AlTa4Te8 (F-43m); r2SCAN+rVV10; E_coh 4.83 eV/atom; formation energy per atom including spin-orbit coupling -0.426 eV/atom
Sr5Ca (Cmmm); r²SCAN; E_coh 1.83 eV/atom; crystallographic density D_x 2.44 g/cm³
Ca2SeTe (R-3m); AFQMC; E_coh 4.224 eV/atom
monoclinic F6KRb2 (Pm, no. 6); r²SCAN; E_coh 2.84 eV/atom; crystallographic density D_x 3.01 g/cm³
Rb2NpS2Cl2 (I4/mmm); r2SCAN+rVV10; E_coh 4.20 eV/atom; crystallographic density D_x 3.98 g/cm³
rhombohedral Br2IRb (R-3m, no. 166); AFQMC; E_coh 2.288 eV/atom
orthorhombic Cl5Np2O2 (Cmmm, no. 65); r2SCAN+rVV10; E_coh 4.87 eV/atom; crystallographic density D_x 4.89 g/cm³; formation energy per atom including spin-orbit coupling -2.497 eV/atom
hexagonal H7Sr3Tc (P6_3/mmc, no. 194); r²SCAN; E_coh 3.11 eV/atom; crystallographic density D_x 3.65 g/cm³
Na2SrNpO4 (P2/m); r²SCAN; E_coh 5.17 eV/atom; crystallographic density D_x 5.96 g/cm³; formation energy per atom including spin-orbit coupling -2.710 eV/atom
tetragonal FeIn2NiRh4 (P4/mmm, no. 123); r²SCAN; E_coh 4.77 eV/atom; crystallographic density D_x 10.65 g/cm³
rhombohedral La12ScY6 (R-3, no. 148); r²SCAN; E_coh 3.96 eV/atom; crystallographic density D_x 5.50 g/cm³
LiCeSb2 (P4/nmm); r2SCAN+rVV10; E_coh 3.84 eV/atom; crystallographic density D_x 6.39 g/cm³; formation energy per atom including spin-orbit coupling -0.958 eV/atom